Computed values

We ran r²SCAN on Ag4TeSe (C2/c) and found that its enthalpy of formation is -0.1 eV/atom.
When monoclinic GaAl₃P₃Sb (Cm) is calculated with r²SCAN, the enthalpy of formation is -0.5 eV/atom.
In the lab, Cr2O3 (R-3c) shows a formation enthalpy of -2.3624 eV/atom (298 K). We ran MS2 on corundum-type chromic oxide and found that its enthalpy of formation is -2.4 eV/atom.
We ran PET-OMat-S (machine-learned potential) on tetragonal Sc₄Ti₂MgZnN₂ (I4/mmm) and found that its enthalpy of formation is -0.9 eV/atom.
We ran r2SCAN+U on trigonal Ac₃Cu₂MnO₉ (P3̄m1) and found that its enthalpy of formation is -2.6 eV/atom.
We ran r²SCAN on hexagonal CuBe₃Al₂ (P6₃/mmc) and found that its enthalpy of formation is -0.1 eV/atom.
When monoclinic Tl₆SeS₂ (C2/m) is calculated with r2SCAN+rVV10, the enthalpy of formation is -0.4 eV/atom.
We ran MS0 on LiAu4 (Immm) (remark: doubtful: it includes the strain energy of another functional's geometry) and found that its enthalpy of formation is -0.3 eV/atom.
When rhombohedral Rh(SH)S (R3m) is calculated with r2SCAN+rVV10, the enthalpy of formation is -0.4 eV/atom.
When α-AgGaO2 (R-3m) is calculated with r2SCAN+rVV10, the enthalpy of formation is -1.5 eV/atom.
When monoclinic MgHfZr₂N₄ (P2/m) is calculated with r²SCAN, the enthalpy of formation is -1.8 eV/atom.
When monoclinic AuSn₄P₂ (C2/m) is calculated with r2SCAN+rVV10, the enthalpy of formation is 0.0 eV/atom.
We ran r2SCAN+rVV10 on tetragonal Zn₄Sb₂Te₃ (P4̄m2) and found that its enthalpy of formation is -0.3 eV/atom.
When monoclinic RbTlAgI₃ (P2₁/m) is calculated with r2SCAN+rVV10, the enthalpy of formation is -0.9 eV/atom.
We ran MACE-MPA-0 (machine-learned potential) on orthorhombic LaMn₂Si₂N (Cmmm) and found that its enthalpy of formation is -0.6 eV/atom.
We ran r2SCAN+U on rhombohedral Rb₂Pu₃ZrO₁₂ (R3̄) and found that its enthalpy of formation is -2.7 eV/atom.
We ran HSE06 on tetragonal MoPd₈ (I4/mmm) and found that its enthalpy of formation is -0.1 eV/atom.
We ran PBEsol on hexagonal Mg₄IrPdIn₂ (P6̄m2) and found that its enthalpy of formation is -0.4 eV/atom.
We ran r2SCAN-L on trigonal Ti₂Co₄Al₃ (P3̄m1) (remark: doubtful: it includes the strain energy of another functional's geometry) and found that its enthalpy of formation is -0.5 eV/atom.
When rhombohedral AgRhS₂ (R3̄m) is calculated with LDA (remark: doubtful: it includes the strain energy of another functional's geometry), the enthalpy of formation is -0.4 eV/atom.
We ran r²SCAN on Cs2Au2TeSe (Amm2) (1 + 1 superlattice) and found that its enthalpy of formation is -0.9 eV/atom.
We ran RPA@r2SCAN on Ti3Si (Pm-3n) (remark: doubtful: it includes the strain energy of another functional's geometry) and found that its enthalpy of formation is -0.4 eV/atom.
When orthorhombic LaW₂N₃ (Cmmm) is calculated with r²SCAN, the enthalpy of formation is -0.7 eV/atom.
When Co2CuGe3 (P21/c) is calculated with r²SCAN, the enthalpy of formation is 0.0 eV/atom.